DFT results

Task: estimate the DFT-r2SCAN result for Mg5RhPd4 in P4/mmm.
Answer: width of hyperbolic range 0.00 eV and mean interband ε2 from 800 to 2500 nm 30

Q: What does DFT-r2SCAN give for Al₃LaSi₂ in P6/mmm?
A: The width of hyperbolic range is 0.00 eV and the mean interband ε2 from 800 to 2500 nm is 47.